Calculated properties

LiThRh$_{2}$ (P4/mmm)
functional: r²SCAN, intrinsic part, bands filled at 300 K
SHC for spin along the spin-current direction (r2SCAN): 17 ħ/e S/cm
spin Hall conductivity σ$_{SH}$ from the r2SCAN meta-GGA: 206 ħ/e S/cm

NbPd5Ag2 (I4/mmm)
functional: r²SCAN, intrinsic part, bands filled at 300 K
remark: two meshes differ by 21
SHC for spin along the spin-current direction (r2SCAN): 26 ħ/e S/cm